DFT results

SiC [R3̄m, rhombohedral] by optB88-vdW => cell volume (hexagonal axes) 133.0 Å³, number of formula units Z 6
CrCu₈ [I4/mmm, tetragonal] by DFT (r2SCAN) => unit cell volume (18 atoms) 214.0 Å³
AuCd₂GaO₄ [Aem2, orthorhombic] by SevenNet-0 (machine-learned potential) => unit-cell volume 505.7 Å³, number of atoms in the cell 32
PbMgGe₂Cl₁₄ [P3̄, trigonal] by vdW-DF-cx => conventional cell volume (Z = 1) 551.5 Å³
GdGa₃O₆ [C2/m, monoclinic] by DFT (r2SCAN) => volume of the unit cell (20 atoms) 251.3 Å³, volume per atom 12.56 Å³
EuNiZnAl2 [I4mm] by PET-OMat-S (machine-learned potential) => volume of the conventional unit cell 185.7 Å³, number of formula units Z 2
LiY₂Zn₂ [P4/mbm, tetragonal] by DFT (r2SCAN) => conventional cell volume (Z = 2) 232.2 Å³, volume per atom 23.22 Å³
SnSi₆C [Cm, monoclinic] by DFT (r2SCAN) => unit cell volume (16 atoms) 296.6 Å³